Simulation summary

Within r²SCAN+rVV10, Y₂BiThO₄ (P4/mmm) is found to have a plasma energy (minimum over polarisation directions) of 0.08 eV, a flat-surface solar absorptance of 54 %, a plasmonic quality factor −ε1/ε2 at 633 nm of 0.00 and a R(633 nm) of 41 %.
Within r²SCAN, Mn2Fe2SiP (P-6) is found to have a D_calc of 6.65 g/cm^3, an energy relative to competing phases of -3 meV per atom, an atomization energy per atom of 4.43 eV atom⁻¹ and a total density of states (TDOS) at EF of 0.31 per eV per atom.
Within GGA-PBE, Sr₂ZnN₂ (I4/mmm) is found to have a computed bandgap of 0.8 eV.
A 2D sheet of rhombohedral Sb₂Se₃ (layer number N = 1) was studied in SevenNet-l3i5+D3(BJ) (machine-learned potential), where its energy of cleavage equals 0.4 J/m2.
ordered NiGe₀.₅Si₀.₅ (Pmn2₁) was studied in GGA-PBE, where its DOS within ~0.2 eV of EF equals 0.311 states/eV per atom.
Within SCAN, nitratine (NaNO₃) (R3̄c) (pressurized to 5 GPa) (remark: doubtful) is found to have an effective mass of electrons of 2.81 m₀.
EuSiN₂ (P2₁/c) was studied in GGA-PBE, where its max. atomic moment equals 6.67 μ_B, its magnetization equals 1.49 T and its min(E_non-FM) − EFM equals 13 meV per magnetic atom.
Within r²SCAN+rVV10, KBaGe₃Te (Cmcm) is found to have a volume of 32 Å3/atom.
Within HSE, CsRbLi₂O₂ (Immm) is found to have a computed bandgap of 2.5 eV.
ScIn₂GaN₄ (R3̄m) was studied in GGA-PBEsol, where its c33 equals 385.0 GPa, its c44 equals 98.49 GPa, its ν (Hill average) equals 0.270, its polycrystalline longitudinal sound velocity equals 6.828 km/s, its polycrystalline shear wave velocity equals 3.835 km/s and its θD^el equals 564.5 K.
Within PET-OMAD-S (machine-learned potential), hexagonal CdTe is found to have a lowest zone-center optical phonon frequency (negative if imaginary) of 27.23 1/cm.
VCrRh6 (Fm-3m) (u: 5.2, double counting: fixed, kelvin: 600) was studied in PBEsol+DMFT at 600 K with U = 5.2 eV and a fixed double counting, paramagnetic, where its energy gap from paramagnetic DMFT equals 0.0 eV, its mass renormalisation factor within DMFT equals 2.4, its γ_DMFT per f.u. equals 50.1 mJ/(mol K²), its largest long-time local moment (z component, paramagnetic DMFT) equals 2.0 μ_B and its largest unscreened (instantaneous) local moment along one axis within DMFT equals 2.83 μ_B.